[r²SCAN] ZnSnTeO6 (No. 150), T/K = 600: lattice thermal conductivity within one 100 nm grain (a) = 2.2 W/(m K), lattice thermal conductivity within one 100 nm grain (b) = 2.2 W/(m K), lattice thermal conductivity within one 100 nm grain (c) = 2.3 W/(m K)
[r2SCAN with HSE06 band edges] Ba3P6O6N8 (No. 147), O-site C, chemical potentials set by the host's decomposition products (remark: further charges may be stable): formation energy with Fermi level at valence band top (charge +1) = 3.11 eV, formation energy with Fermi level at valence band top (charge 0) = 4.52 eV, formation energy with Fermi level at valence band top (charge -1) = 7.27 eV, formation energy with Fermi level at valence band top (charge -2) = 10.87 eV
[LDA] TaNbTi2C2 (No. 156), lattice fixed to that of TaNbMo2C2: density of states within about 0.2 eV of the Fermi level = 0.960 states/eV per atom
[r2SCAN+rVV10] C4H12N2O8SeU (No. 12): hole mass (along b) = 5.9 m_e, hole mass (along c) = 8.8 m_e
[r²SCAN] WPt2 (No. 63): volume = 15.2 Å³/atom
[r²SCAN] CaLaNiPd (No. 38): field gradient Vzz (Pd) = -6.53 ×10²¹ V/m², field gradient's asymmetry (Pd) = 0.35, quadrupole coupling size (Pd) = 104 MHz, highest NQR line (Pd) = 30.6 MHz
[r2SCAN+rVV10] AuIn2Te (No. 166): field gradient Vzz (In) = 0.94 ×10²¹ V/m², field gradient's asymmetry (In) = 0.00, quadrupole coupling size (In) = 17.5 MHz, highest NQR line (In) = 2.92 MHz, field gradient Vzz (Te) = 13.7 ×10²¹ V/m², field gradient's asymmetry (Te) = 0.01
[HSE] Hf2Se3 (R-3), S substituting for Se, 16.7% S: density of states within about 0.4 eV of the Fermi level = 0.300 states/eV per atom
[r2SCAN with HSE06 band edges] sillenite Bi12TiO20, Ti vacancy, Δμ at the growth limit of lowest defect ΔH_f (remark: further charges may be stable): formation energy with Fermi level at valence band top (charge +1) = 2.27 eV, formation energy with Fermi level at valence band top (charge 0) = 3.58 eV, formation energy with Fermi level at valence band top (charge -1) = 4.89 eV, formation energy with Fermi level at valence band top (charge -2) = 6.76 eV, formation energy with Fermi level at valence band top (charge -4) = 8.66 eV
[r2SCAN+rVV10] V2CAs2 (No. 166), nanosheet, 1L: work function = 5.24 eV
[r2SCAN with HSE06 band edges] Mg2Al4Si5O18 (Cccm), interstitial H: zero phonon line (hole capture at charge -1) = 4.45 eV, relaxation energy (hole capture at charge -1) = 2.65 eV, emission peak if radiative (hole capture at charge -1) = 1.81 eV, emission width at 300 K (hole capture at charge -1) = 1.02 eV
[r²SCAN] Na2PtF6 (No. 150), T/K = 300: cubic forces at classical thermal displacements percent of harmonic = 19, four phonon percent of heat carrying phonons scattering = 30, tunnelling percent of conductivity = 38